Computed values

According to r2SCAN, ZnSnF6 (R-3) has a net moment per formula unit of 0.00 μB. At the r²SCAN+rVV10 level, Ag2AlIO6 (R3) shows a net moment of 0.00 μB/formula unit. According to r2SCAN, Tc2Pd4N (P3m1) has a magnetic moment per formula unit of 0.00 μB. According to PBE, ThSi2-type BaGe2 has a total spin moment of 0.00 μB per formula unit. At the HSE06 level, Ag2Cr2SnS6 (C2) (remark: another spin order may be lower) shows a magnetic moment per formula unit of 6.00 μB. According to r²SCAN+rVV10, LaAg3SnO5 (P1) has a net moment per formula unit of 0.00 μB. According to LDA, Ti2W5N8 (Cmmm) has a net magnetic moment per formula unit of 0.00 μB. At the r²SCAN+rVV10 level, K2CrHf2Se6 (C2/m) shows a total magnetic moment per formula unit of 0.00 μB. According to r2SCAN, Sc3Ti5Ni8 (Pm-3m) has a total spin moment per formula unit of 0.00 μB. At the LDA level, MnCo7 (P4/mmm) (remark: another spin order may be lower) shows a net magnetic moment per formula unit of 14.09 μB. According to r2SCAN, CrMn (P4/nmm) has a net moment per formula unit of 0.00 μB. At the HSE06 level, Rb2ReF6 (P-3m1) (remark: other calculations of this phase find no net moment) shows a total magnetic moment of 3.00 μB per formula unit. At the r²SCAN+rVV10 level, Hg3Br2 (C2/m) shows a total magnetic moment of 0.00 μB per formula unit. At the r²SCAN+rVV10 level, Ag5AlS4 (Pc) shows a net moment of 0.00 μB/formula unit. According to r²SCAN+rVV10, Na3GeTe3 (C2/c) has a net magnetic moment of 0.00 μB/formula unit. According to r²SCAN+rVV10, CsCaCl3 (P6_3/mmc) has a net moment of 0.00 μB/formula unit.